DFT results

revTPSS run on Li4OBr2 (I4/mmm), under biaxial strain of +2% in the (110) plane, other dimensions fixed finished: electron band mass = 0.42 m_0
r2SCAN meta-GGA run on Sc7InO12 (Pm) finished: electron band mass = 1.28 m_0
r2SCAN meta-GGA run on Li4PtGeO6 (C2) finished: electron band mass = 3.70 m_0
DFT (PBEsol) run on ordered In0.4Al0.6As0.6Sb0.4 (Imm2), +1% (001) biaxial strain finished: electron band mass = 0.04 m_0
r2SCAN+rVV10 run on GaSe2 (P-1) finished: electron band mass = 0.31 m_0
r2SCAN+rVV10 run on Cs2TeSe4 (C2/m) finished: electron band mass = 0.55 m_0
DFT (PBEsol) run on La2OTeS (Ima2) finished: electron band mass = 0.40 m_0
r2SCAN+rVV10 run on C8H12N6O7 (P21) finished: electron band mass = 13.00 m_0